First-principles data

With HSE06 hybrid DFT, we obtain for antisite oxygen on the nitrogen site in a-AlNO (atomic ratio Al:N:O = 42.9:14.3:42.9) (site-averaged, EF − E_VBM = 0, reservoirs: O₂ molecules and N₂ molecules) (remark: this method failed its lab check in oxides; a learned potential made the glass; the carrier often lies away from the defect) a defect formation energy (q = 0) of -1.22 eV and a defect formation energy (q = -1) of 2.70 eV. With HSE06 hybrid DFT, we obtain for O vacancy in amorphous Nb2O5 (mean over sites, Fermi level at the valence band's top, against O2 molecules) (remark: this method failed its lab check; a learned potential made the glass; the carrier often lies away from the defect) a defect formation energy (q = 0) of 3.84 eV.